Q: What does DFT (r2SCAN) give for TiTaSbO6 in P-1?
A: The unit cell volume is 221.0 Å³, the number of atoms in the cell is 18 and the volume per atom is 12.28 Å³.

Q: What does r2SCAN+U give for KMnAlF6 in Pnma?
A: The cell volume V (36 atoms) is 482.4 Å³.